compound, symmetry, system, method, remark, result
SnSrTeO6, "P312, no. 149", "Sb on the Sn site, growth conditions giving the lowest defect formation energy", r2SCAN with HSE06 band edges, further charges may be stable, energy of formation for net charge +1 with the electron chemical potential at the VBM -2.95 eV; energy of formation for net charge -1 with the electron chemical potential at the VBM 5.67 eV
TbKS2, "R-3m, no. 166", "native S interstitial, growth conditions giving the lowest defect formation energy", r2SCAN+rVV10 with HSE06 band edges, further charges may be stable, energy of formation for net charge +3 with the electron chemical potential at the VBM 1.07 eV; energy of formation for net charge +2 with the electron chemical potential at the VBM 0.59 eV; energy of formation for net charge +1 with the electron chemical potential at the VBM 1.01 eV; energy of formation for net charge 0 with the electron chemical potential at the VBM 1.48 eV; energy of formation for net charge -2 with the electron chemical potential at the VBM 7.48 eV
AlIn3Sb4, "P-43m, no. 215", "missing Sb atom, growth conditions giving the lowest defect formation energy", r2SCAN+rVV10 with HSE06 band edges, further charges may be stable, energy of formation for net charge +3 with the electron chemical potential at the VBM 2.56 eV; energy of formation for net charge +2 with the electron chemical potential at the VBM 2.61 eV; energy of formation for net charge +1 with the electron chemical potential at the VBM 2.14 eV; energy of formation for net charge 0 with the electron chemical potential at the VBM 2.57 eV; energy of formation for net charge -1 with the electron chemical potential at the VBM 2.90 eV; energy of formation for net charge -2 with the electron chemical potential at the VBM 3.87 eV
VZn2BiO6, "P-1, no. 2", "Pb on the Bi site, growth conditions giving the lowest defect formation energy", r2SCAN with HSE06 band edges, -, energy of formation for net charge 0 with the electron chemical potential at the VBM 1.44 eV; energy of formation for net charge -1 with the electron chemical potential at the VBM 2.84 eV
AlInCu2Se4, "I-4, no. 82", "Sn on the In site, growth conditions giving the lowest defect formation energy", r2SCAN with HSE06 band edges, -, energy of formation for net charge +1 with the electron chemical potential at the VBM -0.30 eV; energy of formation for net charge 0 with the electron chemical potential at the VBM 0.78 eV; energy of formation for net charge -1 with the electron chemical potential at the VBM 2.24 eV
orthorhombic stannous selenide, "Pnma, no. 62", "Br on the Se site, growth conditions giving the lowest defect formation energy", r2SCAN+rVV10 with HSE06 band edges, -, energy of formation for net charge +1 with the electron chemical potential at the VBM -0.26 eV; energy of formation for net charge 0 with the electron chemical potential at the VBM 0.78 eV
BaSi4O9, P-6c2, "Ba vacancy, in the growth that favours it most", r2SCAN with HSE06 band edges, further charges may be stable, energy of formation for net charge +2 with the electron chemical potential at the VBM 6.22 eV; energy of formation for net charge -1 with the electron chemical potential at the VBM 5.67 eV; energy of formation for net charge -2 with the electron chemical potential at the VBM 7.59 eV
Zr7Ba2O16, "R-3, no. 148", "F on the O site, 18f position, fractional coordinates 0.01, 0.27, 0.96, synthesis conditions most favouring the defect", r2SCAN with HSE06 band edges, further charges may be stable, energy of formation for net charge +1 with the electron chemical potential at the VBM -3.97 eV
AgSrAsO4, "Cmcm, no. 63", "La on the Sr site, host decomposition products as atomic reservoirs", r2SCAN with HSE06 band edges, -, energy of formation for net charge +1 with the electron chemical potential at the VBM -0.76 eV; energy of formation for net charge 0 with the electron chemical potential at the VBM 2.31 eV; energy of formation for net charge -1 with the electron chemical potential at the VBM 5.40 eV
Cd3HgTe4, "P-4m2, no. 115", "In on the Cd site, Wyckoff position 2f (0.5, 0.5, 0.25), growth conditions most favorable for the defect", r2SCAN+rVV10 with HSE06 band edges, -, energy of formation for net charge +1 with the electron chemical potential at the VBM -0.58 eV; energy of formation for net charge 0 with the electron chemical potential at the VBM 0.52 eV
IrY3O6, "R-3, no. 148", "missing O atom, 18f position, fractional coordinates 0.04, 0.21, 0.4, synthesis conditions most favouring the defect", r2SCAN with HSE06 band edges, further charges may be stable, energy of formation for net charge +1 with the electron chemical potential at the VBM 2.26 eV; energy of formation for net charge 0 with the electron chemical potential at the VBM 3.16 eV
Sc4C3, "I-43d, no. 220", "missing C atom, growth conditions giving the lowest defect formation energy", r2SCAN with HSE06 band edges, further charges may be stable, energy of formation for net charge +3 with the electron chemical potential at the VBM 0.97 eV; energy of formation for net charge +2 with the electron chemical potential at the VBM 0.35 eV; energy of formation for net charge +1 with the electron chemical potential at the VBM 1.09 eV; energy of formation for net charge 0 with the electron chemical potential at the VBM 1.97 eV